Calculated properties

At the PET-OMat-S (machine-learned potential) level, WSi2O6 (#21) shows a unit cell volume of 291.7 Å³, a number of atoms in the cell of 18 and a volume per atom of 16.21 Å³. According to GGA-PBEsol, MgSn2ZnTe4 (#25) has a unit cell volume of 276.4 Å³ and a number of formula units Z of 1. According to r²SCAN, PtGaS (#4) has a unit cell volume (12 atoms) of 207.7 Å³ and a volume per atom of 17.30 Å³. At the r²SCAN level, Zr2Co2Ni (C2/c) shows a unit cell volume (20 atoms) of 299.6 Å³. According to GGA-PBE, CoBe12 (#139) has a unit cell volume of 209.3 Å³, a number of formula units Z of 2 and a volume per atom of 8.050 Å³. According to GGA-PBE, delta-lithium aluminium oxide has a unit cell volume of 128.8 Å³, a number of formula units Z of 4 and a volume per atom of 8.050 Å³. According to HSE, Au3Ag4Zn2In3 (#156) has a unit cell volume of 227.6 Å³ and a number of formula units Z of 1. At the GGA-PBEsol level, Ti2TaSi3 (P2/m) shows a unit cell volume (6 atoms) of 86.81 Å³ and a volume per atom of 14.47 Å³. According to r²SCAN, SrLa2In3 (#123) has a unit cell volume (Z = 1) of 191.1 Å³ and a volume per atom of 31.85 Å³. According to r2SCAN+rVV10, TlRhSn2S6 (C2/m) has a unit cell volume of 512.4 Å³ and a number of atoms in the cell of 20. At the HSE level, anti-PbCl2-type dicesium sulfide shows a unit cell volume (12 atoms) of 495.4 Å³. According to WC, elemental silicon has a unit cell volume (8 atoms) of 160.8 Å³.